monoclinic Na2CN2 in C2/m by r²SCAN → field gradient Vzz (N) 1.46 ×10²¹ V/m², field gradient's asymmetry (N) 0.30, quadrupole coupling size (N) 0.722 MHz, highest NQR line (N) 0.595 MHz
BaTiO3(100) (P4mm) with a ZnS(110) (F-43m) overlayer by r2SCAN+rVV10 → work of separation 0.707 J/m², shortest distance across 2.08 Å, interface dipole 0.627 eV